TiCuSi in Pnma
functional: r²SCAN
plasma frequency: 2.66 eV
root-mean-square Fermi velocity: 2.55 ×10⁵ m/s
interconnect figure of merit ρλ: 18.7 ×10⁻¹⁶ Ω m²
plasma frequency along the direction where it is lowest: 2.29 eV
plasma frequency along the direction where it is highest: 3.20 eV
ρλ along the most favorable axis: 13.2 ×10⁻¹⁶ Ω m²